First-principles data

Task: estimate the r2SCAN with HSE06 band edges result for Au vacancy in AuSbO3 (C2/m) (in equilibrium with the phases into which the crystal would decompose) (remark: further charges may be stable; The perfect crystal gains by a distortion that a defect or a carrier set off in another calculation, so it is probably unstable at 0 K, and these numbers are for the undistorted form).
Answer: formation energy with Fermi level in mid gap -0.04 eV

Q: What does r2SCAN with HSE06 band edges give for Y substituting for Ba (Y_Ba) in Ba2Ge (No. 62) (growth environment most conducive to this defect, lattice site 4c (0.15, 0.25, 0.58)) (remark: further charges may be stable)?
A: The formation energy with Fermi level in mid gap is 0.00 eV.

Q: What does r2SCAN+rVV10 with HSE06 band edges give for F substituting for Br (F_Br) in Ta3SBr7 (No. 8) (Wyckoff site 4b, x = 0.18, y = 0.25, z = 0.27, growth conditions minimizing the defect formation energy)?
A: The formation energy with Fermi level in mid gap is 0.54 eV.

Q: What does r2SCAN+rVV10 with HSE06 band edges give for a Bi vacancy defect (Vac_Bi) in Ba2MgBiSb (No. 36) (growth conditions giving the lowest defect formation energy)?
A: The formation energy with Fermi level in mid gap is 1.02 eV.

Q: What does r2SCAN with HSE06 band edges give for C on O's site in rutile GeO2 (P42/mnm) (in the growth that favours it most) (remark: further charges may be stable)?
A: The formation energy with Fermi level in mid gap is 4.89 eV.

Task: estimate the r2SCAN+rVV10 with HSE06 band edges result for an In-on-Ag antisite defect (In_Ag) in AgIn3P2Se2 (No. 115) (growth conditions giving the lowest defect formation energy) (remark: further charges may be stable).
Answer: formation energy with Fermi level in mid gap 0.05 eV

Q: What does r2SCAN with HSE06 band edges give for Si substituting for Sb (Si_Sb) in K2AgSb3O9 (No. 201) (growth conditions giving the lowest defect formation energy) (remark: further charges may be stable)?
A: The formation energy with Fermi level in mid gap is 3.24 eV.

Task: estimate the r2SCAN with HSE06 band edges result for an As-on-Ga antisite defect (As_Ga) in GaAs (growth conditions giving the lowest defect formation energy).
Answer: formation energy with Fermi level in mid gap 1.50 eV